Computed values

Li$_{2}$Mn$_{3}$CrO$_{8}$ (C2/m, no. 12)
functional: r2SCAN+U
effective valence band density of states (300 K): 8.4e+19 cm^-3
splitting between the top valence band and the next same-spin band: 1.78 eV
separation of the valence-band edges of the two spin channels: 0.79 eV

NiFeS4 (P21/c)
functional: DFT-r2SCAN
elastic constant C$_{46}$: -0.5 GPa

Sr$_{2}$MnF$_{6}$ (P4$_{2}$/mnm, no. 136)
functional: r2SCAN+U
Mn magnetic moment: 4.29 μB

inverse perovskite LiSrH3 (Pm-3m)
functional: DD-RSH-CAM with spin-orbit coupling
calculated VBM–CBM gap: 3.58 eV

ZnMn$_{2}$SnO$_{6}$ (R3, no. 146)
functional: DFT-r2SCAN
conduction-band effective mass: 0.76 m_0

MgNiAs (Pnma, no. 62)
functional: DFT-r2SCAN
volume per atom: 14.9 Å³/atom

Sr$_{2}$NF (Fd$\bar{3}$m, no. 227), C$_{\mathrm{N}}$
functional: r2SCAN with HSE06 band edges
remark: further charges may be stable
zero-phonon line for hole capture in charge state -1: 1.99 eV
lattice reorganization energy λ (h⁺ capture, initial q = -1): 0.72 eV
average phonon energy for hole capture in charge state -1: 34 meV
lower-bound estimate of the Huang–Rhys parameter S for hole trapping in charge state -1: 21.3
classical barrier for nonradiative hole capture in charge state -1: 0.56 eV
free-to-bound emission peak (radiative hole capture, initial q = -1): 1.27 eV

CuNiS$_{2}$ (Cmc2$_{1}$, no. 36)
functional: DFT-r2SCAN
volume per atom: 16.3 Å³/atom

CsCl-type CoBe
functional: DFT-r2SCAN
colour parameter L*: 78
CIELAB red-green coordinate a*: -1
b* value: 1
chroma in the CIE L*a*b* colour space: 2

Lu$_{3}$InO$_{4}$F$_{4}$ (P1, no. 1)
functional: DFT-PBEsol
formation energy: -3.39 eV per atom

cubic AlAs(110)/monoclinic AlGa$_{3}$N$_{4}$(010) [wurtzite (11-20)]
functional: r2SCAN+rVV10
work of interfacial separation: 1.32 J m⁻²
smallest cross-interface atomic separation: 1.87 Å
dipole-induced potential shift at the interface: 0.114 eV

Mo2ReS4Se2 (No. 8)
functional: rev-vdW-DF2
volume per atom: 18.6 Å³/atom

Mg$_{7}$Zn$_{2}$In$_{2}$ (C2/m, no. 12)
functional: DFT-r2SCAN
colour parameter L*: 94
CIELAB red-green coordinate a*: 0.00
b* value: -1
chroma in the CIE L*a*b* colour space: 1

HfFe$_{4}$Ge$_{6}$ (I$\bar{4}$2m, no. 121), (001) face, 4.3 Å film
functional: DFT-PBEsol
magnetization M: 0.83 μ_B/atom

LaY$_{2}$S$_{4}$ (Cmcm, no. 63)
functional: DFT-r2SCAN
electric field gradient (EFG) V$_{zz}$ at lanthanum nuclei: 13.4 ×10²¹ V/m²
electric field gradient asymmetry η at the lanthanum nucleus: 0.89
magnitude of the La quadrupole coupling constant: 66.8 MHz
highest NQR transition frequency for La: 13.1 MHz
electric field gradient (EFG) V$_{zz}$ at yttrium nuclei: -0.84 ×10²¹ V/m²
electric field gradient asymmetry η at the yttrium nucleus: 0.13

Zn5CdSiO8 (Immm)
functional: DFT-HSE06
formation energy: -1.63 eV per atom

KAg2CeCl8 (No. 2)
functional: r2SCAN+rVV10
conduction-band effective mass: 1.80 m_0

ScCoSi$_{2}$ (Pnma, no. 62)
functional: DFT-r2SCAN
plasma energy ħω_p: 2.24 eV
RMS Fermi velocity: 3.59 ×10⁵ m/s
electrical resistivity times electron MFP: 38.5 ×10⁻¹⁶ Ω m²
smallest principal plasma frequency: 1.15 eV
maximum Drude plasma frequency: 3.01 eV
ρλ product along the best axis: 23.4 ×10⁻¹⁶ Ω m²

CuFeAlS$_{4}$ (P4$_{1}$22, no. 91)
functional: DFT-r2SCAN
occupied S 3p band center relative to the Fermi level: -3.82 eV

PdSeO$_{4}$ (C2/c, no. 15), O$_{\mathrm{i}}$, in equilibrium with the phases into which the crystal would decompose
functional: r2SCAN with HSE06 band edges
charge-state -1 formation energy (E$_{F}$ at the VB maximum): 3.35 eV
charge-state -2 formation energy (E$_{F}$ at the VB maximum): 6.49 eV

Ta$_{2}$O$_{5}$ (C2, no. 5), holes
functional: r2SCAN with spin–orbit coupling
peak thermoelectric power factor per relaxation time at 300 K for a thermopower magnitude of 100 μV/K or more: 12 ×10¹⁰ W/(m K² s)

Ca2GdO3 (P-3m1)
functional: DFT-PBEsol
remark: not the ground state
lowest optical phonon frequency at Γ (imaginary shown as negative): 123.5 cm^-1

Ba$_{2}$AgF$_{8}$ (Immm, no. 71)
functional: r2SCAN with spin–orbit coupling
MCA constant: 0.020 MJ/m³
magnetic anisotropy energy (MAE): 0.011 meV per magnetic atom

amorphous Si-Mg-O-N (cation ratio Si:Mg = 91:9, N/(N+O) = 0.6)
functional: r2SCAN+rVV10
remark: a learned potential made the glass
mass per unit volume: 2.835 g/cm³
modulus of elasticity: 177.769 GPa
average coordination number of the cations: 4.078
average distance between bonded atoms: 1.747 Å
energy of formation ΔE$_{f}$: -1.726 eV per atom